| Compound | Space group | Case | Theory | Work function φ [eV] |
|---|---|---|---|---|
| TiBi4 | P4/mcc | (310) surface | r2SCAN+rVV10 | 4.4 |
| SrIrO4 (001) surface | C2/c, No. 15 | film 5.1 angstroms in thickness | MGGAC | 5.3 |
| TiMo7 (211) surface | P4/mmm, No. 123 | - | r²SCAN | 3.8 |
| hP16-WB3 | P63/mmc | (0001) surface, ending in half a plane of W over 3 B | r²SCAN | 2.9 |
| BiAlIrO6 (0001) surface | P-31c, No. 163 | outermost layer a half layer of Bi, subsurface 3 O | r²SCAN | 4.7 |
| PdPtZn (001) surface | Pm, No. 6 | outermost layer Zn, subsurface Pt | r²SCAN | 4.8 |
| HfAgGe2 (100) surface | P4/nmm, No. 129 | film 9.6 angstroms in thickness | PBEsol | 4.5 |
| SrNiC2 (100) surface | Amm2, No. 38 | outermost layer a half layer of Sr, subsurface NiC2 | r²SCAN | 2.2 |
| Ba2BiInO6 (100) surface | Fm-3m, No. 225 | outermost layer Ba2O2, subsurface BiInO4 | r²SCAN | 3.9 |
| Rh3BiH | Pm-3m | (111) surface | r²SCAN | 4.6 |
| Pd5Ag2Sb (112) surface | I4/mmm, No. 139 | - | r²SCAN | 4.5 |
| TmRhSn (11-21) surface | P-62m, No. 189 | outermost layer 2 Rh, subsurface 2 Tm | r²SCAN | 3.9 |